Simulation summary

We ran DFT-r2SCAN on TiNbO3 (titanium niobium oxide) (R-3, no. 148) and found that its cell volume V (hexagonal axes) is 329.4 Å³ and its number of formula units Z is 6.
When PtNi intermetallic (R-3m, no. 166) is calculated with DFT-PBEsol, the cell volume V (hexagonal axes, Z = 3) is 78.05 Å³.
When silicon(IV) selenide (C2, no. 5) is calculated with DFT-PBEsol, the cell volume V is 766.4 Å³ and the number of atoms in the cell is 24.
When Ba2YGaS5 (barium yttrium gallium sulfide) (P-1, no. 2) is calculated with r²SCAN+rVV10, the cell volume V (18 atoms) is 469.4 Å³.